First-principles data

orthorhombic BaCaMgBi₂ [Cmc2₁], n-type conduction by HSE06 with spin–orbit coupling => Seebeck coefficient S at room temperature and doping concentration 1e+18 cm⁻³ -226 μV/K, Seebeck coefficient S at room temperature and doping concentration 1e+19 cm⁻³ -182 μV/K, Seebeck coefficient S at room temperature and doping concentration 1e+20 cm⁻³ -54 μV/K
P-3m1 BaMg2P2(0001) on P-3m1 Tm2O2S(0001) by r2SCAN+rVV10 with HSE06 band edges (remark: 4f levels left out) => E_v(BaMg₂P₂) - E_v(Tm₂O₂S) 1.82 eV, E_c(BaMg₂P₂) - E_c(Tm₂O₂S) -0.56 eV
Cu3Au-type Pt₃In(221) slab by r2SCAN => work function Φ 4.78 eV
tetragonal ZrSiTe [P4/nmm], n-type conduction by HSE06 with spin–orbit coupling => highest power factor normalised by the relaxation time at 600 K 2.0 ×10¹⁰ W/(m K² s), highest power factor normalised by the relaxation time at 900 K 1.7 ×10¹⁰ W/(m K² s)